r2SCAN run on MoPt2Ge3 (Pmc21) finished: L* = 75, colour parameter a* = 1, b* = 1, colour coordinate C* (CIELAB) = 1
r2SCAN run on BaSrZn10 (Pmmm) finished: L* = 85, colour parameter a* = -1, b* = -3, colour coordinate C* (CIELAB) = 3
r2SCAN+rVV10 run on AgSb4Se7 (P-3m1) finished: L* = 78, colour parameter a* = -2, b* = -3, colour coordinate C* (CIELAB) = 4
r2SCAN run on Mg7Au2In (I4/mmm) finished: L* = 87, colour parameter a* = 2, b* = -4, colour coordinate C* (CIELAB) = 4
r2SCAN run on Mg4In15Ga (P4/mmm) finished: L* = 96, colour parameter a* = 0.00, b* = 0.00, colour coordinate C* (CIELAB) = 0.00
r2SCAN run on W2AlGe3 (P4mm) finished: L* = 75, colour parameter a* = 2, b* = 1, colour coordinate C* (CIELAB) = 2
r2SCAN run on Pd7Pt2 (P-31m) finished: L* = 88, colour parameter a* = 1, b* = 3, colour coordinate C* (CIELAB) = 3
r2SCAN run on Sr2Au3AlSn4 (P-4m2) finished: L* = 78, colour parameter a* = -1, b* = 0.00, colour coordinate C* (CIELAB) = 1